SrY2Zn3 (space group P4/mmm); r2SCAN meta-GGA; ΔE_hull: 46 meV atom⁻¹; cohesion energy: 2.72 eV/atom; DOS at the Fermi level: 0.69 per eV per atom; unrenormalized Sommerfeld coefficient γ0: 9.78 mJ/(mol K²); ρ: 5.20 g/cm^3
ZrIn2 (space group Pnma); r2SCAN meta-GGA; ΔE_hull: 11 meV atom⁻¹; cohesion energy: 3.89 eV/atom; DOS at the Fermi level: 0.35 per eV per atom; unrenormalized Sommerfeld coefficient γ0: 2.46 mJ/(mol K²); ρ: 7.94 g/cm^3
TaPd6Ag3 (space group P21/m); r2SCAN meta-GGA; ΔE_hull: 40 meV atom⁻¹; cohesion energy: 4.35 eV/atom; DOS at the Fermi level: 0.39 per eV per atom; unrenormalized Sommerfeld coefficient γ0: 9.2 mJ/(mol K²); ρ: 11.95 g/cm^3; formation energy per atom including spin-orbit coupling: -0.232 eV/atom
ZrTaMnFe (space group F-43m); r2SCAN meta-GGA; ΔE_hull: 147 meV atom⁻¹; cohesion energy: 5.38 eV/atom; DOS at the Fermi level: 0.35 per eV per atom; unrenormalized Sommerfeld coefficient γ0: 3.36 mJ/(mol K²); ρ: 10.65 g/cm^3; formation energy per atom including spin-orbit coupling: -0.001 eV/atom
Hf3RhPd2Ga3 (space group P-6); r2SCAN meta-GGA; ΔE_hull: 0.0 meV atom⁻¹; cohesion energy: 5.40 eV/atom; DOS at the Fermi level: 0.22 per eV per atom; unrenormalized Sommerfeld coefficient γ0: 4.68 mJ/(mol K²); ρ: 11.6 g/cm^3; formation energy per atom including spin-orbit coupling: -0.813 eV/atom
PtIrCaGe2 (space group I-4m2, no. 119); r2SCAN meta-GGA; ΔE_hull: 65 meV atom⁻¹; cohesion energy: 5.26 eV/atom; DOS at the Fermi level: 0.34 per eV per atom; unrenormalized Sommerfeld coefficient γ0: 4.05 mJ/(mol K²); ρ: 10.52 g/cm^3; formation energy per atom including spin-orbit coupling: -0.714 eV/atom
Ta4GaC3 (space group P63/mmc); r2SCAN meta-GGA; ΔE_hull: 0.0 meV atom⁻¹; cohesion energy: 7.85 eV/atom; DOS at the Fermi level: 0.30 per eV per atom; unrenormalized Sommerfeld coefficient γ0: 5.68 mJ/(mol K²); ρ: 13.58 g/cm^3; formation energy per atom including spin-orbit coupling: -0.656 eV/atom
AuPtY (space group I4mm, no. 107); r2SCAN meta-GGA; ΔE_hull: 76 meV atom⁻¹; cohesion energy: 5.40 eV/atom; DOS at the Fermi level: 0.40 per eV per atom; unrenormalized Sommerfeld coefficient γ0: 2.85 mJ/(mol K²); ρ: 13.25 g/cm^3; formation energy per atom including spin-orbit coupling: -0.958 eV/atom
Ag6CuMg5 (space group Immm, no. 71); r2SCAN meta-GGA; ΔE_hull: 32 meV atom⁻¹; cohesion energy: 2.62 eV/atom; DOS at the Fermi level: 0.28 per eV per atom; unrenormalized Sommerfeld coefficient γ0: 7.9 mJ/(mol K²); ρ: 6.64 g/cm^3
Tl2ZnNp3O12 (space group C2/m); r2SCAN meta-GGA; ΔE_hull: 79 meV atom⁻¹; cohesion energy: 5.22 eV/atom; DOS at the Fermi level: 0.57 per eV per atom; unrenormalized Sommerfeld coefficient γ0: 24.1 mJ/(mol K²); ρ: 7.34 g/cm^3; formation energy per atom including spin-orbit coupling: -2.325 eV/atom
Sn2Pt2Rh4B (space group I4/mmm, no. 139); r2SCAN meta-GGA; ΔE_hull: 0.0 meV atom⁻¹; cohesion energy: 5.53 eV/atom; DOS at the Fermi level: 0.60 per eV per atom; unrenormalized Sommerfeld coefficient γ0: 12.69 mJ/(mol K²); ρ: 13.18 g/cm^3; formation energy per atom including spin-orbit coupling: -0.419 eV/atom
Sn2RhNiLa (space group P4/nmm, no. 129); r2SCAN meta-GGA; ΔE_hull: 0.0 meV atom⁻¹; cohesion energy: 4.82 eV/atom; DOS at the Fermi level: 0.47 per eV per atom; unrenormalized Sommerfeld coefficient γ0: 5.55 mJ/(mol K²); ρ: 8.56 g/cm^3; formation energy per atom including spin-orbit coupling: -0.713 eV/atom